Crystal  Space group  Theory  Remark  Net magnetic moment [μB per formula unit]
Tm2MnGe4O12  Cmme  r²SCAN+U  4f moments left out; the magnetic order is undecided  0.00
MnCoNiPb  F-43m  r2SCAN meta-GGA  another spin order may be lower  6.01
Sc5Te4Se4  P2/c  r²SCAN+rVV10  -  0.00
D022-TiGa3  -  DFT (PBEsol)  -  0.00
YZnSi  P63/mmc  r2SCAN meta-GGA  -  0.00
Co7Pb  I4/mmm  r²SCAN+SOC  another spin order may be lower  11.63
Fe2AsSb  Amm2  LAK  another spin order may be lower  4.13
NiBTe3  P-1  r²SCAN+rVV10  -  0.00
Ru5Al8  I4/mmm  r2SCAN meta-GGA  -  0.00
La8Cu7O19  C2/c  r2SCAN meta-GGA  -  0.00
Zr2FeN  P63/mmc  HSE06 hybrid DFT  -  1.27
YCu3Ge2  Pmmn  r2SCAN meta-GGA  -  0.00